DFT results

| Compound | Symmetry | Method | Result |
|---|---|---|---|
| Ge2Sn3 | R-3m | optB88-vdW | unit-cell volume (hexagonal axes) 944.0 Å³; number of formula units Z 6 |
| Mg$_2$LaTaO$_6$ | C2/m | HSE | conventional cell volume (Z = 2) 268.2 Å³ |
| Pb$_3$HfTi$_2$O$_9$ | Pm | MACE-MPA-0 (machine-learned potential) | volume of the conventional unit cell (15 atoms) 215.7 Å³ |
| InGaN2 | P3m1 | WC | cell volume V 53.89 Å³; number of formula units Z 1; volume per atom 13.47 Å³ |
| ZnIBr | Ima2 | r²SCAN+rVV10 | unit cell volume 410.9 Å³; number of atoms in the cell 12 |
| α-Zn$_2$SiO$_4$ | - | HSE | unit cell volume (hexagonal axes, 126 atoms) 1579 Å³ |
| Ge$_2$Sn$_7$C$_3$ | Cm | GGA-PBEsol | unit cell volume (24 atoms) 506.1 Å³; volume per atom 21.09 Å³ |
| Ta | Im-3m | MACE-MPA-0 (machine-learned potential) | unit cell volume (2 atoms) 36.55 Å³; volume per atom 18.27 Å³ |
| La$_2$SiO$_5$ | C2/c | PET-OMat-S (machine-learned potential) | unit cell volume 1600 Å³; number of atoms in the cell 96; volume per atom 16.67 Å³ |
| AlB2-type MgB$_2$ | - | BEEF-vdW | unit-cell volume (Z = 1) 28.76 Å³; volume per atom 9.585 Å³ |
| Sr2ZrTiO6 | P4mm | GGA-PBEsol | unit-cell volume 130.7 Å³; number of formula units Z 1 |
| Sc$_5$TeSe$_5$ | C2/m | r²SCAN | unit cell volume 504.7 Å³; number of formula units Z 2 |
| tetragonal CsPb$_2$Cl$_5$ | - | r²SCAN+rVV10 | unit cell volume (32 atoms) 947.2 Å³ |
| Sr2GeO4 | P21/c | r²SCAN+rVV10 | volume of the conventional unit cell 411.6 Å³; number of atoms in the cell 28 |
| TiWO$_5$ | I4mm | PET-OMAD-S (machine-learned potential) | unit cell volume 243.3 Å³; number of atoms in the cell 14 |
| YScCTe | P$\bar{3}$m1 | AM05 | cell volume V (8 atoms) 156.8 Å³ |
| CaIn2 | P63/mmc | SevenNet-l3i5 (machine-learned potential) | volume of the conventional unit cell (6 atoms) 167.3 Å³; volume per atom 27.88 Å³ |
| Ni$_2$AuGa | Cmmm | HSE | conventional cell volume 104.9 Å³; number of formula units Z 2; volume per atom 13.11 Å³ |
| TiNbAl$_4$ | Amm2 | PET-OMat-S (machine-learned potential) | conventional cell volume (12 atoms) 196.1 Å³; volume per atom 16.34 Å³ |
| P | R$\bar{3}$m | r²SCAN+D3(BJ) | unit cell volume (hexagonal axes, 12 atoms) 215.5 Å³ |
| Pb$_2$Cd$_3$SnSe$_6$ | P3m1 | r²SCAN | conventional cell volume 308.9 Å³; number of formula units Z 1 |
| TiPd$_5$P | P4/mmm | vdW-DF-C09 | unit-cell volume 103.0 Å³; number of atoms in the cell 7 |
| Ti$_6$ZrMoC$_4$ | R3m | r²SCAN | volume of the unit cell (hexagonal axes) 488.8 Å³; number of atoms in the cell 36; volume per atom 13.58 Å³ |
| Zn$_3$Ga$_2$O$_6$ | R3m | r²SCAN+rVV10 | unit cell volume (hexagonal axes, Z = 3) 361.6 Å³ |
| PdAu$_5$Ag$_4$ | Cmmm | vdW-DF3-opt2 | unit cell volume 340.5 Å³; number of atoms in the cell 20 |
| HgTe | P42/mnm | GGA-PBEsol | volume of the conventional unit cell 292.1 Å³; number of formula units Z 4 |
| LaPtIn3 | Fmm2 | GGA-PBEsol | unit cell volume 480.9 Å³; number of formula units Z 4 |
| AcMnAsO | P4/nmm | r²SCAN | cell volume V 165.4 Å³; number of formula units Z 2; volume per atom 20.67 Å³ |
| Ni$_6$InSb | P$\bar{6}$m2 | vdW-DF2 | volume of the unit cell (8 atoms) 113.9 Å³; volume per atom 14.24 Å³ |
| Hf$_3$PdNi$_2$Al$_3$ | P$\bar{6}$2m | r²SCAN | cell volume (9 atoms) 144.9 Å³; volume per atom 16.10 Å³ |
| As | Pm$\bar{3}$m | GGA-PBE | volume of the unit cell 20.40 Å³; number of atoms in the cell 1 |
| NpPt$_2$Ge$_2$ | P4/nmm | r²SCAN | conventional cell volume 188.3 Å³; number of atoms in the cell 10; volume per atom 18.83 Å³ |